Calculated properties

cubic AlCuRh₂ (Fm-3m, cubic) by r2SCAN → unit cell volume 207.3 Å³, number of formula units Z 4
orthorhombic CoO₆Pt₃ (Cmmm, orthorhombic) by r2SCAN → unit cell volume (Z = 2) 222.8 Å³
cubic Cu₄MgY (F-43m, cubic) by MACE-MPA-0 (machine-learned potential) → unit cell volume 383.0 Å³, number of atoms in the cell 24, volume per atom 15.96 Å³
CaInLaGa (F-43m) by OFR2 → unit cell volume 430.9 Å³, number of atoms in the cell 16
tetragonal GePtSiTi (P4mm, tetragonal) by LDA → unit cell volume (Z = 1) 59.03 Å³
hexagonal Ga₂La (P6/mmm, hexagonal) by r2SCAN → unit cell volume (3 atoms) 71.76 Å³
hexagonal lithium gallium oxide (P6₃/mmc, hexagonal) by PBE → unit cell volume (8 atoms) 89.61 Å³
tetragonal diarsenic trioxide (P4₂/mcm, tetragonal) by PBEsol → unit cell volume (10 atoms) 125.0 Å³, volume per atom 12.50 Å³
monoclinic GeO₈Si₂Zr (C2, monoclinic) by SevenNet-0 (machine-learned potential) → unit cell volume (24 atoms) 445.0 Å³
tetragonal Ag₂Br₆CsRb (I-4m2, tetragonal) by PBEsol (remark: doubtful: the k-mesh, or the interpolation on it, may be too coarse) → unit cell volume (20 atoms) 603.7 Å³
CdSc2SnO6 (P-6m2) by r2SCAN → unit cell volume 133.0 Å³, number of formula units Z 1
rhombohedral CdSe₂Zn (R3m, rhombohedral) by PBE+D3(BJ) → unit cell volume (hexagonal axes, 12 atoms) 304.6 Å³
monoclinic As₂Cd₂PbSb₂Sn (C2, monoclinic) by AM05 → unit cell volume 514.5 Å³, number of formula units Z 2, volume per atom 32.16 Å³
trigonal GaInS₂ (P3m1, trigonal) by MACE-MPA-0+D3(BJ) (machine-learned potential) → unit cell volume (8 atoms) 193.7 Å³, volume per atom 24.21 Å³
GaAl3P3Sb (Cm) by r2SCAN → unit cell volume 360.3 Å³, number of formula units Z 2
tetragonal Br₂CuO₂Sr₂ (I4/mmm, tetragonal) by PBE+D3 → unit cell volume 272.0 Å³, number of atoms in the cell 14, volume per atom 19.43 Å³
trigonal BeHg₂Te₃ (P3m1, trigonal) by rev-vdW-DF2 → unit cell volume 187.1 Å³, number of atoms in the cell 6
Ag5AuZn2 (Pbam) by r2SCAN → unit cell volume 263.8 Å³, number of formula units Z 2
TlCo2Te2 (Cmmm) by r2SCAN → unit cell volume 492.0 Å³, number of formula units Z 4, volume per atom 24.60 Å³
orthorhombic BrCa₃ClIP (Pmmm, orthorhombic) by PBEsol+D3(BJ) → unit cell volume (7 atoms) 194.7 Å³
tetragonal Au₃Hf₂In₃ (P-4m2, tetragonal) by r2SCAN → unit cell volume (8 atoms) 158.1 Å³
triclinic CaGa₂SSe₃ (P1, triclinic) by r2SCAN → unit cell volume (Z = 1) 181.7 Å³
HfZr2Ni4Ge2Si2 (Immm) by r2SCAN+rVV10 → unit cell volume (Z = 2) 315.0 Å³
monoclinic Cu₂HgSe₃SnTe (Cm, monoclinic) by HISS → unit cell volume 413.9 Å³, number of atoms in the cell 16